Simulation summary

| formula | symmetry | method | result |
|---|---|---|---|
| Al1 Ge1 Li1 S4 | I$\bar{4}$, No. 82 | r²SCAN | volume of the unit cell (Z = 2) 300.7 Å³; volume per atom 21.48 Å³ |
| Ca2 P1 Sn1 | Cmcm, No. 63 | r2SCAN+rVV10 | volume of the conventional unit cell 448.6 Å³; number of formula units Z 4 |